{"compound": "CsVW₂S₆", "space_group": "P-62m, no. 189", "system": "temperature: 300, mass of: Cs, mass: 39.1", "method": "Boltzmann equation in r²SCAN+rVV10, with Cs's mass set to 39.1", "average lattice thermal conductivity at 300 K (BTE, r2SCAN) with the atomic mass of one element changed [W/m-K]": 9.18, "maximum directional κL at 300 K from the r2SCAN phonon Boltzmann transport equation with one element's mass modified [W/m-K]": 13.10, "r2SCAN BTE phonon thermal conductivity κph in the direction of poorest heat conduction at 300 K, with one element assigned a different mass [W/m-K]": 1.33, "lattice thermal conductivity anisotropy κ_max/κ_min at 300 K with one element's mass changed (BTE, r2SCAN)": 9.82, "direction-averaged κL at 300 K without isotope scattering (r2SCAN phonon BTE, modified atomic mass for one element) [W/m-K]": 9.32, "average phonon linewidth-to-frequency ratio at 300 K from the r2SCAN Boltzmann transport equation with the mass of one element modified [%]": 0.56}
{"compound": "Ti4C2SeS", "space_group": "P-6m2", "method": "r2SCAN", "Ti–C nearest-neighbor distance [Å]": 2.16, "Ti–S nearest-neighbor distance [Å]": 2.52, "Ti–Se nearest-neighbor distance [Å]": 2.61}
{"compound": "SiO₂ (100) (P4₁2₁2)/monoclinic HfO₂ (10-1) stack", "method": "r²SCAN+rVV10", "work of interfacial separation [J/m2]": 3.22, "shortest distance across the interface [Å]": 1.63, "interface dipole [eV]": 5.35}
{"compound": "diamond (C)", "system": "nickel in an interstitial position (Niᵢ)", "method": "r²SCAN with HSE06 band edges", "remark": "further charges may be stable", "vertical emission energy for radiative electron capture by the +1 state [eV]": 3.94}